AgAs3S5 (C2/m) by DFT-r2SCAN => E above hull 84 meV atom⁻¹, cohesive energy (E_coh) 3.00 eV/atom, mass density 4.29 g/cm^3